DFT results

CaBe2Ge2-type LaNi2As2, (112)-oriented surface | RPBE (remark: on (112), next to La and Ni) | RPBE activation energy for CO2 dissociation from the gas phase: 0.54 eV | RPBE energy barrier for CO2 dissociation from the molecularly adsorbed state: 1.23 eV | RPBE transition-state energy for CO2 dissociation: 0.54 eV